DFT results

Calculations on threefold vacancy beside La in polar HfO2 at Δμ(O) = −4 eV with VASP (HSE06 single points, Freysoldt) yield a relaxation energy of the first electron of 1.11 eV, an optical depth of the first electron of 3.20 eV and a binding energy of 1.77 eV.